* Ca3RhGa3 in Imm2, spin-orbit: if heavy: linear response in r²SCAN electron-phonon coupling λ in r2SCAN, with any correction for spin-orbit coupling 0.45
* ZrRhSi in P-62m, spin-orbit: if heavy: linear response in r²SCAN electron-phonon coupling λ in r2SCAN, with any correction for spin-orbit coupling 0.62